Simulation summary

Within r2SCAN meta-GGA, Ni2Rh4IrPt2 (space group C2/m) is found to have an energy above the hull (EAH) of 69 meV per atom, a cohesive energy Ec of 5.51 eV per atom, an electronic DOS g(EF) of 1.15 per eV per atom, a band-structure Sommerfeld coefficient γ_band of 24.30 mJ/(mol K²), a crystal density of 15.08 g cm⁻³ and a formation energy per atom including spin-orbit coupling of -0.003 eV per atom.

TiTaGe2As2 (space group P4mm) was studied in r2SCAN meta-GGA, where its energy above the hull (EAH) equals 62 meV per atom, its cohesive energy Ec equals 4.86 eV per atom, its electronic DOS g(EF) equals 0.22 per eV per atom, its band-structure Sommerfeld coefficient γ_band equals 3.18 mJ/(mol K²), its crystal density equals 8.67 g cm⁻³ and its formation energy per atom including spin-orbit coupling equals -0.502 eV per atom.

Within r2SCAN meta-GGA, ScAuGe (space group F-43m) is found to have a vibrational contribution to the entropy at 50 K of 12.3 J/(mol K), a vibrational contribution to the entropy at 100 K of 36.9 J/(mol K), a vibrational contribution to the entropy at 200 K of 77.1 J/(mol K), a vibrational contribution to the entropy at 298 K of 104.7 J/(mol K), a vibrational contribution to the entropy at 600 K of 155.4 J/(mol K) and a vibrational contribution to the entropy at 1000 K of 193.2 J/(mol K).

Within PBEsol+DMFT, Sn2TiSe6 (space group P-31m) is found to have a linear specific heat coefficient γ of 5.841 mJ/(mol K²).

Within PBEsol+DMFT at 600 K with a fixed double counting, Ti3Se (space group Cmcm) is found to have a magnetic-ion PDOS normalized to the total DOS at the poorer DMFT gap edge (0 when the gap is absent or determined by a wide band) of 0.00 % and an electronic heat capacity coefficient by DMFT of 8.8 mJ/(mol K²).

Within r2SCAN+rVV10, MgV8O20 (space group Pm) is found to have an energy above the hull (EAH) of 45 meV per atom, a cohesive energy Ec of 5.95 eV per atom, an electronic DOS g(EF) of 0.24 per eV per atom, a band-structure Sommerfeld coefficient γ_band of 16.5 mJ/(mol K²) and a crystal density of 3.53 g cm⁻³.

Within r2SCAN+rVV10, melt-quenched amorphous Se-Ge-As-Sb (28 at.% Ge, 26 at.% As and 15 at.% Sb, balance Se) (remark: a learned potential made the glass) is found to have a phonon entropy at 300 K of 4.80 k_B per atom and a zero-point energy per atom of 26.6 meV per atom.

distorted infinite-layer CaFeO2 was studied in r2SCAN+U, where its constant-volume heat capacity at 50 K equals 10.4 J/(mol K), its constant-volume heat capacity at 100 K equals 35.6 J/(mol K), its constant-volume heat capacity at 200 K equals 68.8 J/(mol K), its constant-volume heat capacity at 298 K equals 82.8 J/(mol K), its constant-volume heat capacity at 600 K equals 94.8 J/(mol K) and its constant-volume heat capacity at 1000 K equals 98.0 J/(mol K).

LaY4Mg (space group P4/mmm) was studied in r2SCAN meta-GGA, where its energy above the hull (EAH) equals 24 meV per atom, its cohesive energy Ec equals 3.71 eV per atom, its electronic DOS g(EF) equals 0.93 per eV per atom, its band-structure Sommerfeld coefficient γ_band equals 13.14 mJ/(mol K²) and its crystal density equals 4.43 g cm⁻³.

Ga4P3N (space group Cm) was studied in DFT (PBEsol), where its linear CTE α_avg (300 K) equals 5.402 ppm/K, its average Grüneisen parameter at 300 K equals 0.769, its heat capacity Cp at 300 K equals 171.04 J/(mol K) and its entropy (298.15 K) equals 201.28 J/(mol K).

Mn2GeSe4 (space group I-42m) was studied in r2SCAN+rVV10, where its constant-volume heat capacity at 50 K equals 63.0 J/(mol K), its constant-volume heat capacity at 100 K equals 114.8 J/(mol K), its constant-volume heat capacity at 200 K equals 154.0 J/(mol K), its constant-volume heat capacity at 298 K equals 164.5 J/(mol K), its constant-volume heat capacity at 600 K equals 172.2 J/(mol K) and its constant-volume heat capacity at 1000 K equals 173.6 J/(mol K).

calcium borohydride borate (Ca3(BH4)3(BO3)) (space group Cmc2_1) was studied in r2SCAN meta-GGA, where its constant-volume heat capacity at 50 K equals 35 J/(mol K), its constant-volume heat capacity at 100 K equals 108 J/(mol K), its constant-volume heat capacity at 200 K equals 209 J/(mol K), its constant-volume heat capacity at 298 K equals 264 J/(mol K), its constant-volume heat capacity at 600 K equals 374 J/(mol K) and its constant-volume heat capacity at 1000 K equals 451 J/(mol K).

Within r2SCAN meta-GGA, TiTaNbPd (space group F-43m) is found to have an energy above the hull (EAH) of 103 meV per atom, a cohesive energy Ec of 5.98 eV per atom, an electronic DOS g(EF) of 0.48 per eV per atom, a band-structure Sommerfeld coefficient γ_band of 4.48 mJ/(mol K²), a crystal density of 10.76 g cm⁻³ and a formation energy per atom including spin-orbit coupling of -0.185 eV per atom.

Within r2SCAN meta-GGA, trigonal lanthanum(III) fluoride (LaF3) is found to have a constant-volume heat capacity at 50 K of 18.4 J/(mol K), a constant-volume heat capacity at 100 K of 47.2 J/(mol K), a constant-volume heat capacity at 200 K of 78.0 J/(mol K), a constant-volume heat capacity at 298 K of 88.8 J/(mol K), a constant-volume heat capacity at 600 K of 96.8 J/(mol K) and a constant-volume heat capacity at 1000 K of 98.8 J/(mol K). Measurements on LaF3 (P-3c1) find a heat capacity of 99.6 J/(mol K) (hexagonal).

Within r2SCAN, harmonic, at constant volume, Cu2BeGeSe4 (space group I-4) is found to have a Cv (r2SCAN, harmonic, T = 298 K) of 182.4 J/(mol K).

Within r2SCAN meta-GGA, AuBiAs2 (space group C2/m) is found to have an energy above the hull (EAH) of 33 meV per atom, a cohesive energy Ec of 2.87 eV per atom, an electronic DOS g(EF) of 0.30 per eV per atom, a band-structure Sommerfeld coefficient γ_band of 2.84 mJ/(mol K²), a crystal density of 9.57 g cm⁻³ and a formation energy per atom including spin-orbit coupling of -0.002 eV per atom.

Within r2SCAN meta-GGA, Pa5Zr (space group C2/m) is found to have an energy above the hull (EAH) of 14 meV per atom, a cohesive energy Ec of 6.25 eV per atom, an electronic DOS g(EF) of 1.75 per eV per atom, a band-structure Sommerfeld coefficient γ_band of 24.72 mJ/(mol K²), a crystal density of 14.25 g cm⁻³ and a formation energy per atom including spin-orbit coupling of 0.007 eV per atom.

barium gallate (BaGa2O4) (space group Cc) was studied in r2SCAN meta-GGA, where its vibrational contribution to the entropy at 50 K equals 17.5 J/(mol K), its vibrational contribution to the entropy at 100 K equals 50.4 J/(mol K), its vibrational contribution to the entropy at 200 K equals 111.3 J/(mol K), its vibrational contribution to the entropy at 298 K equals 160.3 J/(mol K), its vibrational contribution to the entropy at 600 K equals 266.0 J/(mol K) and its vibrational contribution to the entropy at 1000 K equals 351.4 J/(mol K).

Within r2SCAN meta-GGA, CaPd2Zn3 (space group Cmcm) is found to have an energy above the hull (EAH) of 68 meV per atom, a cohesive energy Ec of 2.98 eV per atom, an electronic DOS g(EF) of 0.36 per eV per atom, a band-structure Sommerfeld coefficient γ_band of 5.10 mJ/(mol K²) and a crystal density of 6.89 g cm⁻³.

Within r2SCAN meta-GGA, CaRhAl (space group Pbcm) is found to have an energy above the hull (EAH) of 55 meV per atom, a cohesive energy Ec of 4.43 eV per atom, an electronic DOS g(EF) of 0.52 per eV per atom, a band-structure Sommerfeld coefficient γ_band of 3.69 mJ/(mol K²) and a crystal density of 4.66 g cm⁻³.

Ge4Se3S (space group P-1) was studied in r2SCAN+rVV10, where its constant-volume heat capacity at 50 K equals 74.4 J/(mol K), its constant-volume heat capacity at 100 K equals 137.6 J/(mol K), its constant-volume heat capacity at 200 K equals 179.2 J/(mol K), its constant-volume heat capacity at 298 K equals 189.6 J/(mol K), its constant-volume heat capacity at 600 K equals 196.8 J/(mol K) and its constant-volume heat capacity at 1000 K equals 198.4 J/(mol K).

Within r2SCAN meta-GGA, ScW2Fe9 (space group R-3m) is found to have an energy above the hull (EAH) of 130 meV per atom, a cohesive energy Ec of 5.08 eV per atom, an electronic DOS g(EF) of 0.55 per eV per atom, a band-structure Sommerfeld coefficient γ_band of 15.6 mJ/(mol K²), a crystal density of 9.63 g cm⁻³ and a formation energy per atom including spin-orbit coupling of 0.091 eV per atom.

Within r2SCAN+rVV10, melt-quenched amorphous zirconium tantalum oxide (Zr0.9Ta0.1O2.05) (remark: a learned potential made the glass) is found to have a phonon entropy at 300 K of 2.27 k_B per atom and a zero-point energy per atom of 68.7 meV per atom.

W2CoB2 (space group Immm) was studied in r2SCAN meta-GGA, where its constant-volume heat capacity at 50 K equals 13.5 J/(mol K), its constant-volume heat capacity at 100 K equals 43.5 J/(mol K), its constant-volume heat capacity at 200 K equals 78.5 J/(mol K), its constant-volume heat capacity at 298 K equals 97.0 J/(mol K), its constant-volume heat capacity at 600 K equals 116.0 J/(mol K) and its constant-volume heat capacity at 1000 K equals 121.5 J/(mol K).

Within r2SCAN+rVV10, Ta5Se2 (space group I4/mmm) is found to have an energy above the hull (EAH) of 0.0 meV per atom, a cohesive energy Ec of 7.19 eV per atom, an electronic DOS g(EF) of 0.59 per eV per atom, a band-structure Sommerfeld coefficient γ_band of 9.80 mJ/(mol K²), a crystal density of 13.42 g cm⁻³ and a formation energy per atom including spin-orbit coupling of -0.468 eV per atom.

PdAgAuBi (space group F-43m) was studied in r2SCAN meta-GGA, where its energy above the hull (EAH) equals 122 meV per atom, its cohesive energy Ec equals 3.24 eV per atom, its electronic DOS g(EF) equals 0.20 per eV per atom, its band-structure Sommerfeld coefficient γ_band equals 1.92 mJ/(mol K²), its crystal density equals 13.29 g cm⁻³ and its formation energy per atom including spin-orbit coupling equals -0.006 eV per atom.

C4H12N2NiO6S2 (space group P21/c) was studied in r2SCAN+rVV10, where its constant-volume heat capacity at 50 K equals 46 J/(mol K), its constant-volume heat capacity at 100 K equals 113 J/(mol K), its constant-volume heat capacity at 200 K equals 202 J/(mol K), its constant-volume heat capacity at 298 K equals 273 J/(mol K), its constant-volume heat capacity at 600 K equals 427 J/(mol K) and its constant-volume heat capacity at 1000 K equals 529 J/(mol K).

Cu2ZnO2 (space group P41212) was studied in PET-MAD, harmonic, on a structure that the potential relaxed and DFT didn't, where its upper-to-lower edge frequency ratio of the lowest phonon band gap (machine-learning potential, 1 if no gap) equals 1.41, its ZPE (MLIP) equals 52.3 meV per atom and its vibrational contribution to the entropy at T = 298 K (ML potential) equals 132.5 J/(mol K).

Within r2SCAN meta-GGA, beta-erbium pyrosilicate (Er2Si2O7) is found to have a constant-volume heat capacity at 50 K of 31 J/(mol K), a constant-volume heat capacity at 100 K of 77 J/(mol K), a constant-volume heat capacity at 200 K of 145 J/(mol K), a constant-volume heat capacity at 298 K of 187 J/(mol K), a constant-volume heat capacity at 600 K of 242 J/(mol K) and a constant-volume heat capacity at 1000 K of 262 J/(mol K).

Na2UPo3 (space group C2/m) was studied in r2SCAN+rVV10, where its energy above the hull (EAH) equals 0.0 meV per atom, its cohesive energy Ec equals 3.46 eV per atom, its electronic DOS g(EF) equals 0.20 per eV per atom, its band-structure Sommerfeld coefficient γ_band equals 2.82 mJ/(mol K²), its crystal density equals 7.38 g cm⁻³ and its formation energy per atom including spin-orbit coupling equals -0.793 eV per atom.

Within r2SCAN meta-GGA, Ge64O (space group P-43m) is found to have an energy above the hull (EAH) of 58 meV per atom, a cohesive energy Ec of 3.85 eV per atom, an electronic DOS g(EF) of 0.19 per eV per atom, a band-structure Sommerfeld coefficient γ_band of 29.2 mJ/(mol K²) and a crystal density of 5.27 g cm⁻³.

C4H4CoN2O6V2 (space group C2/c) was studied in r2SCAN+rVV10, where its constant-volume heat capacity at 50 K equals 40 J/(mol K), its constant-volume heat capacity at 100 K equals 103 J/(mol K), its constant-volume heat capacity at 200 K equals 190 J/(mol K), its constant-volume heat capacity at 298 K equals 249 J/(mol K), its constant-volume heat capacity at 600 K equals 353 J/(mol K) and its constant-volume heat capacity at 1000 K equals 408 J/(mol K).